## Sc4CoPt2 (space group R-3m)
DFT (r2SCAN) results
unit cell volume (hexagonal axes, Z = 3): 397.9 Å³